With a learned potential, harmonic, on a structure that the potential relaxed and DFT didn't, we obtain for YNi2Pt3 (Imma) (element: Y) an ω_upper/ω_lower of the lowest phonon gap (MLIP, 1 if none) of 1.14, an EZP (ML potential) of 27.6 meV per atom, a harmonic lattice entropy at 298 K from ML force field phonons of 225.0 J/(mol K), an Y-projected average phonon frequency ⟨ω⟩ (ML potential) of 107 1/cm and a one-dimensional root-mean-square displacement of yttrium at 298 K (MLIP) of 0.096 Å.